DFT results

orthorhombic distrontium silicide (Pnma, No. 62), Sr self-interstitial; r²SCAN with HSE06 band edges; (2+/1+) double donor level above the valence band 0.79 eV; (2+/1+) double donor level below the conduction band 0.02 eV; (1+/0) donor level above the valence band 0.81 eV; (1+/0) donor level below the conduction band 0.01 eV
CrCu2FeO4 (P-3m1, No. 164); r²SCAN+SOC; copper orbital moment m_orb for S ∥ c 0.003 μ_B; iron orbital moment m_orb for S ∥ c 0.019 μ_B; chromium orbital moment m_orb for S ∥ c -0.024 μ_B; Cu orbital moment for magnetization along the a axis 0.005 μ_B; Fe orbital moment for magnetization along the a axis 0.014 μ_B; Cr orbital moment for magnetization along the a axis -0.024 μ_B
Pt(110) contact to 1L-MoS2; r²SCAN+rVV10 with HSE06 band edges (remark: this method failed a lab check: a barrier's change between two contacts, against spectra); electron barrier height 0.871 eV; hole barrier height 1.207 eV
In3RuY2 (P63/mmc, No. 194); PET-MAD-S 1.6 (machine-learned potential); elastic constant C44 69.85 GPa; Poisson's ratio ν_H in the Hill approximation 0.253; aggregate compressional wave velocity V_P 4.415 km/s; transverse sound velocity v_t of the polycrystalline aggregate 2.538 km/s; Debye characteristic temperature from elastic data 298.1 K
Fe10O11 (P-1); r²SCAN+U; Fe RMS displacement per axis at 0 K 0.042 Å; O RMS displacement per axis at 0 K 0.055 Å
AsCu3S2Se2 (Pmn21, No. 31); Boltzmann equation in r²SCAN; off-diagonal share of the lattice thermal conductivity at room temperature from r2SCAN Boltzmann transport 5.47 %; mode-averaged phonon linewidth normalized by frequency at room temperature with the r2SCAN meta-GGA 3.3 %
Co2Ge2NSr2 (C2/m, No. 12); DFT-r2SCAN (remark: The state that began with all its spins parallel has moments of quite other sizes, and lies 11 meV per spin above this order in r2SCAN, which is far less than in the model. So its spins don't follow the model, and none of these values can be relied on); mean Co spin magnetic moment including the spin polarization it induces 1.38 μ_B
Cr2Ga4O9 (P-3c1, No. 165), at a temperature of 600 K; r²SCAN+U; 50% thermal conductivity accumulation frequency at 100 nm grain size 94 cm^-1; 90% thermal conductivity accumulation frequency at 100 nm grain size 228 cm^-1
HLaPo (P-6m2, No. 187), interstitial Li atom, growth conditions most conducive to defect formation; r²SCAN with HSE06 band edges; E_form (E_F at midgap) -0.65 eV
zinc-blende cadmium telluride (F-43m, No. 216), interstitial H atom adjacent to Cd-site Na; DFT-HSE06; E_bind for Fermi energy at the valence band edge (positive means attraction) 0.59 eV; E_bind for Fermi energy at mid-gap (positive means attraction) 0.59 eV; E_bind for Fermi energy at the conduction band edge (positive means attraction) 0.25 eV; E_bind for neutral pair from neutral constituents (positive means attraction) 2.10 eV
SrCaSn (Pnma); HSE06+SOC; undoped electrical conductivity over relaxation time along the c axis at room temperature 2.7e-06 ×10¹⁸ per Ω m s; undoped electrical conductivity over relaxation time along the c axis at 600 K 0.0044 ×10¹⁸ per Ω m s; undoped electrical conductivity over relaxation time along the c axis at 900 K 0.076 ×10¹⁸ per Ω m s
As4Ca2HfZr (P2/m, No. 10); DFT-r2SCAN; N_3d(E_F) of Ca in states/(eV·Ca atom) 0.075; N_5d(E_F) of Hf in states/(eV·Hf atom) 0.15; N_4d(E_F) of Zr in states/(eV·Zr atom) 0.21; N_4s(E_F) of As in states/(eV·As atom) 0.001; N_4p(E_F) of As in states/(eV·As atom) 0.096
As2NbTi2 (P4/mbm, No. 127); DFT-r2SCAN; zz component of the Ti electric-field-gradient tensor in its principal axis system 2.88 ×10²¹ V/m²; EFG asymmetry (Ti) 0.42; abs(C_Q) for Ti 17.2 MHz; maximum titanium nuclear quadrupole resonance (NQR) frequency 3.63 MHz; zz component of the Nb electric-field-gradient tensor in its principal axis system -4.59 ×10²¹ V/m²; EFG asymmetry (Nb) 0.00
Ag2CdO6Pu (R-3, No. 148); DFT-r2SCAN; magnetic moment on the silver atom 0.16 μ_B; magnetic moment on the plutonium atom 1.09 μ_B; magnetic moment on the oxygen atom 0.06 μ_B
FeV (C2/c, No. 15); DFT-r2SCAN (remark: doubtful); lattice parameter along the a axis 5.033 Å; lattice parameter b 8.273 Å; lattice parameter c 2.931 Å; calculated density 7.152 g/cm³; avg. NN distance r_NN 2.516 Å; average distance from Fe to its 8 nearest neighbors 2.521 Å
Z-phase CrNTa; DFT-HSE06; lowest zone-center optical phonon frequency (negative if imaginary) 113.9 cm^-1